r2SCAN+rVV10 gives Rb4N5(N3)I2 (Pmm2, No. 25) a calculated band gap E_g of 3.78 eV. r2SCAN, quasi-harmonic to first order predicts that olivine-type NaLuSiO4 has a r²SCAN orientation-averaged coefficient of linear thermal expansion at 300 K of 8.0 ppm/°C, a mean linear CTE (300–1000 K, r2SCAN) of 9.3 ppm/°C, a mode-averaged Grüneisen parameter at 300 K calculated with the r²SCAN functional of 1.10 and an isochoric temperature derivative of pressure at 300 K from r2SCAN of 2.59 MPa/K. GW (G₀W₀@PBE) predicts that GeSi3 (P3m1, No. 156) (-1.6% (0001) biaxial strain) has a calculated band gap E_g of 0.85 eV. r2SCAN+rVV10 gives LiRaI3 (Pm-3m, No. 221) an E_form of -1.69 eV/atom.